Simulation summary

With r²SCAN, we obtain for monoclinic FePtSb5As (space group C2/m, No. 12) a cell volume V (32 atoms) of 755.8 Å³.
With r²SCAN, we obtain for tetragonal Na2PdH4 (space group I4/mmm, No. 139) a cell volume V (Z = 2) of 181.3 Å³.
Calculations on tetragonal HfCu6Si2 (space group P4/mmm, No. 123) with r²SCAN yield a cell volume V of 116.3 Å³, a number of atoms in the cell of 9 and a volume per atom of 12.92 Å³.
Calculations on schafarzikite-type ZnSb2O4 with r²SCAN yield a cell volume V (28 atoms) of 435.7 Å³ and a volume per atom of 15.56 Å³.